Computed values

CaAu4Bi4 (space group I4/m); r²SCAN+rVV10; shear modulus: 9.4 GPa; Young's modulus: 26.6 GPa; Poisson ratio: 0.42; density: 11.7 g/cm³; hydrostatic bulk modulus: 52.4 GPa; universal anisotropy index: 2.6
Cu3VTeS3 (space group R3m); r²SCAN; shear modulus: 27 GPa; Young's modulus: 68 GPa
ScRh6Ge4 (space group P-6m2); r²SCAN; shear modulus: 75 GPa; Young's modulus: 201 GPa
TaWB2 (space group Amm2); r²SCAN; shear modulus: 216 GPa; Young's modulus: 532 GPa